Calculated properties

Task: estimate the r2SCAN result for IrInO4 (I41md, No. 109).
Answer: real relative permittivity (n² − k²) at 633 nm 6.5 and dielectric loss factor ε″ at 633 nm wavelength 2.9

Task: estimate the r2SCAN result for InPd2Sb (P-6m2, No. 187).
Answer: N_4d(EF) of Pd in states/(eV·Pd atom) 0.31, N_5s(EF) of In in states/(eV·In atom) 0.073, N_5p(EF) of In in states/(eV·In atom) 0.33, N_5s(EF) of Sb in states/(eV·Sb atom) 0.056 and N_5p(EF) of Sb in states/(eV·Sb atom) 0.67

Task: estimate the r2SCAN result for ZrCu2Na2S4 (C2/m, No. 12) (300 K).
Answer: 50% quantile of the κL-weighted phonon frequency distribution for a 100 nm grain size 55 cm⁻¹ and 90% quantile of the κL-weighted phonon frequency distribution for a 100 nm grain size 179 cm⁻¹

Task: estimate the r2SCAN result for MoPbBa2O6 (I4/m, No. 87).
Answer: formation enthalpy -2.48 eV/atom

Task: estimate the HSE06 result for PaInTl2S4 (P2/m, No. 10).
Answer: theoretical direct gap Eg^dir 0.95 eV, theoretical band gap in the presence of spin-orbit coupling 0.37 eV and theoretical lowest direct energy gap with spin–orbit effects 0.69 eV

Task: estimate the LDA result for CH6BF4N3 (R3m, No. 160) (at 2 GPa).
Answer: effective mass of electrons 2.29 m_e

Q: What does r2SCAN give for Co3Ti2Si2 (R3m, No. 160)?
A: The μ_0M_s is 0.13 T and the spin polarisation P(EF) is 100 %.

Q: What does r2SCAN give for GaV8C4 (C2/m, No. 12)?
A: The reflectance at 450 nm is 52 %, the reflectance at 550 nm is 53 %, the reflectance at 633 nm is 55 % and the reflectance at 650 nm is 56 %.

Q: What does HSE06 give for lithium at an interstitial site (Li_i) in β-YB3H12?
A: The transition level ε(+/0) measured from the VBM is 5.40 eV and the transition level ε(+/0) measured down from the CBM is 0.49 eV.

Task: estimate the r2SCAN result for ZnAlAsS (Pmn21).
Answer: density 3.91 g/cm³, formation energy ΔEcp relative to the most competing phases 1 meV atom⁻¹ and cohesion energy 3.52 eV/atom

Task: estimate the r2SCAN result for MnFeCoGe (F-43m).
Answer: density 8.82 g/cm³

Task: estimate the HSE06+SOC result for holes in BaPtSi (P213).
Answer: peak τ-scaled power factor σS²/τ at 300 K 0.64 ×10¹⁰ W/(m K² s), peak τ-scaled power factor σS²/τ at 600 K 2.1 ×10¹⁰ W/(m K² s) and peak τ-scaled power factor σS²/τ at 900 K 4.7 ×10¹⁰ W/(m K² s)

Task: estimate the r2SCAN result for ZnNi2La2 (P4/mbm, No. 127).
Answer: Zn 3d electron count per atom (filled states) 10 and barycentre of the filled part of the Zn 3d band referenced to the Fermi energy -7.09 eV

Q: What does r2SCAN give for CoLiB4 (Pbam, No. 55)?
A: The V/N is 8.1 A^3/atom.

Q: What does r²SCAN+U give for AgNiIrF6 (P-31c) (at 300 K)?
A: The 50% quantile of the κL-weighted phonon frequency distribution for a 100 nm grain size is 50 cm⁻¹ and the 90% quantile of the κL-weighted phonon frequency distribution for a 100 nm grain size is 152 cm⁻¹.

In the lab, Na2Cu(SO4)2·2H2O (P21/c) shows a density of 2.92 g/cm³ (kroehnkite).
Q: What does r2SCAN give for Na2Cu(SO4)2·2H2O (P21/c, No. 14)?
A: The E above hull is 0.0 meV atom⁻¹, the cohesion energy is 4.08 eV/atom and the density is 2.94 g/cm³.

Q: What does HSEsol give for Er-211 (CuEr2BaO5)?
A: The ε_inf is 4.26.

Q: What does LDA give for AgMnF3 (Pm-3m)?
A: The elastic constant C12 is 83.45 GPa, the elastic constant C44 is 13.15 GPa, the isotropic Poisson ratio (VRH) is 0.410, the polycrystalline P-wave velocity is 4.897 km s⁻¹, the isotropic aggregate VS is 1.914 km s⁻¹ and the ΘD (elastic) is 278.1 K.

Q: What does r²SCAN shifted to the HSE06 gap give for Rh5CsSe8 (C2/m, No. 12)?
A: The index of refraction at 589 nm for light polarized 13° from the c-axis is 3.80, the refractive index along the b axis at 589 nm is 4.22 and the refractive index n at 28° from [100] (λ = 589 nm) is 5.07.

Q: What does r2SCAN give for a dilute Cu solute in MoZr4C5 (I4/m, No. 87)?
A: The enthalpy of dissolution per Cu atom is 1.64 eV, the Cu solution enthalpy at saturation is 1.64 eV, the Cu impurity relaxation volume Ω_rel is 8.1 Å^3 and the solution enthalpy difference (at saturation minus from the element) is 0.00 eV.

Task: estimate the r2SCAN result for Ru4MoTi5 (P4/mmm, No. 123).
Answer: shear modulus 96.1 GPa, elastic modulus 251 GPa, Poisson's coefficient ν 0.31, density 8.37 g/cm³, B 218 GPa and universal elastic anisotropy (AU) 0.31

Task: estimate the r2SCAN result for Na2HfTeO6 (P21/c).
Answer: V/N 11.8 A^3/atom

Q: What does r2SCAN give for GaPd5Mn (P4/mmm, No. 123)?
A: The Pd–Ga nearest-neighbor distance is 2.50 Å, the Mn–Pd nearest-neighbor distance is 2.76 Å and the shortest Pd–Pd distance is 2.76 Å.

Task: estimate the r²SCAN+U result for V3Mg2O8 (P63mc, No. 186).
Answer: absolute difference between majority- and minority-spin VBM energies 1.66 eV and fully spin-polarised energy range at the bottom of the conduction band 0.63 eV

Q: What does r²SCAN+rVV10 give for HgCs2Se2 (Pbam, No. 55)?
A: The magnetic moment per atom is 0.00 μB/atom.

Task: estimate the r2SCAN result for Co3YSi (I4mm, No. 107).
Answer: density 6.63 g/cm³, formation energy ΔEcp relative to the most competing phases 85 meV atom⁻¹, cohesion energy 4.94 eV/atom and DOS at EF 0.60 per eV per atom

Task: estimate the r2SCAN result for TiSe (Pnma).
Answer: average QTAIM charge of Ti 1.29 e and average QTAIM charge of Se -1.29 e

Task: estimate the r2SCAN result for PdIr2Ti3 (P4/mmm, No. 123).
Answer: Ti–Ir nearest-neighbor distance 2.66 Å and Ti–Pd nearest-neighbor distance 2.80 Å

Q: What does r²SCAN+rVV10 give for Li2ZrI6 (R-3)?
A: The valence-band hole effective mass within the ab plane is 2.2 m_e and the c-axis hole effective mass is 0.54 m_e.

Task: estimate the r2SCAN result for Sr2BN2F (Pnma, No. 62).
Answer: C44 6.8 GPa, C55 39.1 GPa and C66 30.3 GPa

Q: What does r2SCAN give for PbTl2Sr3 (Cmmm, No. 65)?
A: The V/N is 33.9 A^3/atom.

Q: What does r²SCAN+SOC give for BiF4 (I4/mmm, No. 139)?
A: The valence-band spin splitting is 0.00 meV, the k-linear spin-splitting coefficient of the valence band is 0.00 eV Å, the spin-splitting energy ΔE (CB) is 0.00 meV and the spin-splitting coefficient α for conduction electrons is 0.00 eV Å.